Simulation summary

Si0.375Ge0.625/Si0.21875Ge0.78125 on Si(001) by HSE06 with spin–orbit coupling → conduction-band edge of the second layer above that of the first layer 0.061 eV, valence-band edge of the first layer above that of the second layer -0.164 eV, theoretical band gap E$_{g}$ of the first layer 0.693 eV, theoretical band gap E$_{g}$ of the second layer 0.590 eV
junction between GaAs$_{1-x}$Sb$_{x}$ (x = 0.9375) and AlAs (substrate: In$_{0.96}$Ga$_{0.04}$P(001)) by HSE06 with spin–orbit coupling → conduction-band edge of the second layer above that of the first layer -0.283 eV, valence-band edge of the first layer above that of the second layer 1.28 eV, theoretical band gap E$_{g}$ of the first layer 0.670 eV, theoretical band gap E$_{g}$ of the second layer 1.67 eV
junction between AlAs and Al$_{0.0625}$Ga$_{0.9375}$As$_{0.5}$P$_{0.5}$ (substrate: GaAs$_{0.3125}$P$_{0.6875}$(001)) by HSE06 with spin–orbit coupling → conduction-band edge of the second layer above that of the first layer 0.468 eV, valence-band edge of the first layer above that of the second layer -0.240 eV, theoretical band gap E$_{g}$ of the first layer 1.734 eV, theoretical band gap E$_{g}$ of the second layer 1.961 eV
junction between Al$_{x}$Ga$_{1-x}$As (x = 0.0625) and AlAs (substrate: AlAs(001)) by HSE06 with spin–orbit coupling → conduction-band edge of the second layer above that of the first layer 0.0822 eV, valence-band edge of the first layer above that of the second layer 0.564 eV, theoretical band gap E$_{g}$ of the first layer 1.35 eV, theoretical band gap E$_{g}$ of the second layer 1.99 eV
junction between Al$_{0.375}$Ga$_{0.625}$As$_{0.1875}$Sb$_{0.8125}$ and InAs (substrate: InAs$_{0.9375}$P$_{0.0625}$(001)) by HSE06 with spin–orbit coupling → conduction-band edge of the second layer above that of the first layer -1.077 eV, valence-band edge of the first layer above that of the second layer 0.377 eV, theoretical band gap E$_{g}$ of the first layer 1.006 eV, theoretical band gap E$_{g}$ of the second layer 0.306 eV
Hg0.375Cd0.625Se/ZnTe on ZnTe(001) by HSE06 with spin–orbit coupling → conduction-band edge of the second layer above that of the first layer 1.799 eV, valence-band edge of the first layer above that of the second layer -0.507 eV, theoretical band gap E$_{g}$ of the first layer 0.698 eV, theoretical band gap E$_{g}$ of the second layer 1.989 eV
GaSb/In0.625Ga0.375As0.8125Sb0.1875 on GaSb(001) by HSE06 with spin–orbit coupling → conduction-band edge of the second layer above that of the first layer -0.797 eV, valence-band edge of the first layer above that of the second layer 0.331 eV, theoretical band gap E$_{g}$ of the first layer 0.589 eV, theoretical band gap E$_{g}$ of the second layer 0.123 eV
junction between ZnS$_{1-x}$Se$_{x}$ (x = 0.875) and Zn$_{x}$Mg$_{1-x}$S (x = 0.3125) (substrate: GaAs(001)) by HSE06 with spin–orbit coupling → conduction-band edge of the second layer above that of the first layer 0.374 eV, valence-band edge of the first layer above that of the second layer 1.198 eV, theoretical band gap E$_{g}$ of the first layer 2.362 eV, theoretical band gap E$_{g}$ of the second layer 3.933 eV
β-Al0.75In0.25GaO3/β-Al0.5Ga1.5O3 on β-Al0.5Ga1.5O3(010) by a dielectric-dependent hybrid with spin–orbit coupling → conduction-band edge of the second layer above that of the first layer -0.0240 eV, theoretical band gap E$_{g}$ of the first layer 5.61 eV, theoretical band gap E$_{g}$ of the second layer 5.58 eV
junction between GaP$_{1-x}$Sb$_{x}$ (x = 0.6875) and In$_{x}$Al$_{1-x}$P (x = 0.0625) (substrate: In$_{0.0815}$Ga$_{0.9185}$As(110)) by HSE06 with spin–orbit coupling → conduction-band edge of the second layer above that of the first layer -0.118 eV, valence-band edge of the first layer above that of the second layer 1.62 eV, theoretical band gap E$_{g}$ of the second layer 2.01 eV
junction between AgTa$_{x}$Sb$_{1-x}$O$_{3}$ (x = 0.75) and KNb$_{x}$Sb$_{1-x}$O$_{3}$ (x = 0.25) (substrate: KNb$_{0.25}$Sb$_{0.75}$O$_{3}$(001)) by a dielectric-dependent hybrid with spin–orbit coupling (remark: this method failed a lab check: barrier for electrons) → conduction-band edge of the second layer above that of the first layer -0.945 eV
junction between GaAs and In$_{x}$Ga$_{1-x}$As (x = 0.4375) (substrate: GaAs(001)) by HSE06 with spin–orbit coupling → conduction-band edge of the second layer above that of the first layer -0.357 eV, valence-band edge of the first layer above that of the second layer -0.163 eV, theoretical band gap E$_{g}$ of the first layer 1.304 eV, theoretical band gap E$_{g}$ of the second layer 0.784 eV
In0.25Ga0.75As0.6875Sb0.3125/AlAs0.125Sb0.875 on InP(001) by HSE06 with spin–orbit coupling → conduction-band edge of the second layer above that of the first layer 0.628 eV, valence-band edge of the first layer above that of the second layer -0.000997 eV, theoretical band gap E$_{g}$ of the first layer 0.550 eV, theoretical band gap E$_{g}$ of the second layer 1.18 eV
NaSbO3/Sr0.5Ca0.5TiO3 on Sr0.5Ca0.5TiO3(001) by a dielectric-dependent hybrid with spin–orbit coupling (remark: this method failed a lab check: barrier for electrons) → conduction-band edge of the second layer above that of the first layer 1.143 eV
junction between In$_{x}$Ga$_{1-x}$P (x = 0.6875) and In$_{x}$Ga$_{1-x}$As (x = 0.875) (substrate: InP(001)) by HSE06 with spin–orbit coupling → conduction-band edge of the second layer above that of the first layer -0.537 eV, valence-band edge of the first layer above that of the second layer -0.423 eV, theoretical band gap E$_{g}$ of the first layer 1.329 eV, theoretical band gap E$_{g}$ of the second layer 0.369 eV
junction between Al$_{0.375}$Ga$_{0.625}$As$_{0.6875}$P$_{0.3125}$ and GaAs (substrate: GaAs(110)) by HSE06 with spin–orbit coupling → conduction-band edge of the second layer above that of the first layer -0.323 eV, valence-band edge of the first layer above that of the second layer -0.318 eV, theoretical band gap E$_{g}$ of the first layer 1.945 eV, theoretical band gap E$_{g}$ of the second layer 1.304 eV
junction between BaTiO$_{3}$ and NaTa$_{x}$Nb$_{1-x}$O$_{3}$ (x = 0.5) (substrate: La$_{0.5}$Bi$_{0.5}$GaO$_{3}$(001)) by a dielectric-dependent hybrid with spin–orbit coupling (remark: this method failed a lab check: barrier for electrons) → conduction-band edge of the second layer above that of the first layer 0.191 eV
AlP0.9375Sb0.0625/GaAs0.25P0.75 on GaAs0.25P0.75(001) by HSE06 with spin–orbit coupling → conduction-band edge of the second layer above that of the first layer 0.616 eV, valence-band edge of the first layer above that of the second layer -0.385 eV, theoretical band gap E$_{g}$ of the first layer 1.859 eV, theoretical band gap E$_{g}$ of the second layer 2.089 eV
junction between CaSnO$_{3}$ and AgNbO$_{3}$ (substrate: NdScO$_{3}$(001)) by a dielectric-dependent hybrid with spin–orbit coupling (remark: this method failed a lab check: barrier for electrons) → conduction-band edge of the second layer above that of the first layer -0.966 eV
junction between In$_{0.6875}$Al$_{0.3125}$As$_{0.9375}$Sb$_{0.0625}$ and GaAs$_{1-x}$Sb$_{x}$ (x = 0.5625) (substrate: InP(001)) by HSE06 with spin–orbit coupling → conduction-band edge of the second layer above that of the first layer 0.260 eV, valence-band edge of the first layer above that of the second layer -0.431 eV, theoretical band gap E$_{g}$ of the first layer 0.864 eV, theoretical band gap E$_{g}$ of the second layer 0.693 eV
junction between Si$_{1-x}$Ge$_{x}$ (x = 0.125) and Si$_{1-x}$Ge$_{x}$ (x = 0.71875) (substrate: Si(001)) by HSE06 with spin–orbit coupling → conduction-band edge of the second layer above that of the first layer 0.229 eV, valence-band edge of the first layer above that of the second layer -0.620 eV, theoretical band gap E$_{g}$ of the first layer 1.02 eV, theoretical band gap E$_{g}$ of the second layer 0.630 eV
GaAs/AlAs0.875Sb0.125 on GaAs(110) by HSE06 with spin–orbit coupling → conduction-band edge of the second layer above that of the first layer 0.028 eV, valence-band edge of the first layer above that of the second layer 0.267 eV, theoretical band gap E$_{g}$ of the first layer 1.304 eV, theoretical band gap E$_{g}$ of the second layer 1.599 eV
junction between Al$_{0.6875}$Ga$_{0.3125}$As$_{0.5625}$P$_{0.4375}$ and GaAs$_{1-x}$P$_{x}$ (x = 0.1875) (substrate: AlAs$_{0.625}$P$_{0.375}$(001)) by HSE06 with spin–orbit coupling → conduction-band edge of the second layer above that of the first layer 0.107 eV, valence-band edge of the first layer above that of the second layer -0.530 eV, theoretical band gap E$_{g}$ of the first layer 1.997 eV, theoretical band gap E$_{g}$ of the second layer 1.574 eV
junction between In$_{0.875}$Ga$_{0.125}$As$_{0.875}$P$_{0.125}$ and AlP$_{1-x}$Sb$_{x}$ (x = 0.75) (substrate: InAs(110)) by HSE06 with spin–orbit coupling → conduction-band edge of the second layer above that of the first layer 1.161 eV, valence-band edge of the first layer above that of the second layer -0.128 eV, theoretical band gap E$_{g}$ of the first layer 0.301 eV, theoretical band gap E$_{g}$ of the second layer 1.335 eV